{"formula": "Ni3FeS4", "sg": "P-3m1", "xc": "r²SCAN", "calculated E_gap [eV]": 0.00}
{"formula": "K2NiBr3Cl", "sg": "No. 71", "case": "element: Ni", "xc": "PBEsol+U+V (U and V by linear response)", "largest magnetic moment on any atom calculated with PBEsol+U+V [Bohr magnetons]": 1.60}